DFT results

When TiBr₂I₂ [Cmmm] is calculated with HSE06+D3, the volume is 34 Å³/atom.
When Ca2FeAsO6 [P4mm] is calculated with r2SCAN+U, the volume is 12 Å³/atom.
When In2GaAlN4 [P3m1] is calculated with PET-OMat-S (machine-learned potential), the volume is 14 Å³/atom.
When Mo₃NbTa₂ [R3̄m] is calculated with r2SCAN, the volume is 17 Å³/atom.